CsLi2TlTiO4 in Ima2 by r2SCAN+rVV10, quasi-harmonic to first order, at constant pressure, with the electrons' part, if any => r2SCAN-calculated heat capacity Cp at room temperature 184.5 J/(mol K)
IrSbTe in P213 by PET-OMAD-S (machine-learned potential) => lowest optical phonon frequency at Γ (imaginary shown as negative) 86.64 1/cm, average linear CTE at room temperature 6.944 ppm/°C, heat-capacity-weighted average of the mode Grüneisen parameters at room temperature 1.471, constant-pressure heat capacity (Cp) at room temperature 72.12 J/(mol K), absolute entropy at 298.15 K 105.30 J/(mol K)